Ta3V2B6 [Cmmm]; r2SCAN meta-GGA; imaginary part of the dielectric function at 633 nm 21
La2Mg3Sn2 [C2/m]; r2SCAN meta-GGA; ε′(633 nm) 1.8; imaginary part of the dielectric function at 633 nm 22
CuMg14Y [No. 187]; r2SCAN meta-GGA; ε′(633 nm) -23; imaginary part of the dielectric function at 633 nm 14
Ni2P4Zr9 [No. 127]; r2SCAN meta-GGA; ε′(633 nm) 1.2; imaginary part of the dielectric function at 633 nm 19
MgPd2Ag2 [C2/m]; r2SCAN meta-GGA; ε′(633 nm) -6.2; imaginary part of the dielectric function at 633 nm 10
Ba4Nb3O12Sr [No. 229]; r2SCAN meta-GGA; ε′(633 nm) 3.9; imaginary part of the dielectric function at 633 nm 0.05
La6RhS2Se3 [No. 12]; r2SCAN+rVV10; ε′(633 nm) 1.1; imaginary part of the dielectric function at 633 nm 4.2
Ge2IrPdSr [No. 119]; r2SCAN meta-GGA; ε′(633 nm) -3.0; imaginary part of the dielectric function at 633 nm 13
LaMg3Pd2 [No. 191]; r2SCAN meta-GGA; ε′(633 nm) -8.9; imaginary part of the dielectric function at 633 nm 9.1
B2CuRh3 [No. 12]; r2SCAN meta-GGA; ε′(633 nm) -2.9; imaginary part of the dielectric function at 633 nm 22
Mg2NSb [No. 194]; r2SCAN meta-GGA; ε′(633 nm) 0.56; imaginary part of the dielectric function at 633 nm 11
Ge3Pd4PtSr2 [No. 115]; r2SCAN meta-GGA; ε′(633 nm) -6.2; imaginary part of the dielectric function at 633 nm 13
ordered In0.5Al0.5O [No. 166]; r2SCAN meta-GGA; ε′(633 nm) 8.6; imaginary part of the dielectric function at 633 nm 6.4
Mo6Se8Sn [No. 148]; r2SCAN meta-GGA; ε′(633 nm) 15; imaginary part of the dielectric function at 633 nm 12
LaPd6Te2 [No. 107]; r2SCAN meta-GGA; ε′(633 nm) -0.86; imaginary part of the dielectric function at 633 nm 16
AlCa2Ru2 [No. 71]; r2SCAN meta-GGA; ε′(633 nm) -2.6; imaginary part of the dielectric function at 633 nm 20
As2Pd2Sr [No. 139]; r2SCAN meta-GGA; ε′(633 nm) -2.9; imaginary part of the dielectric function at 633 nm 7.8
Rh4TiZn3 [No. 139]; r2SCAN meta-GGA; ε′(633 nm) 5.7; imaginary part of the dielectric function at 633 nm 25
Ag5Ca2Pt5 [No. 47]; r2SCAN meta-GGA; ε′(633 nm) -5.7; imaginary part of the dielectric function at 633 nm 21
Ta3NbGe2C2 [P3m1]; r2SCAN meta-GGA; ε′(633 nm) -0.61; imaginary part of the dielectric function at 633 nm 20
AuCu6Ge2 [No. 189]; r2SCAN meta-GGA; ε′(633 nm) -12; imaginary part of the dielectric function at 633 nm 14
AlNi6Ta [No. 194]; r2SCAN meta-GGA; ε′(633 nm) 5.0; imaginary part of the dielectric function at 633 nm 36
Cu2GeSTe2 [No. 44]; r2SCAN meta-GGA; ε′(633 nm) 4.1; imaginary part of the dielectric function at 633 nm 5.4
Ca2Rh2Sn [No. 15]; r2SCAN meta-GGA; ε′(633 nm) 0.33; imaginary part of the dielectric function at 633 nm 20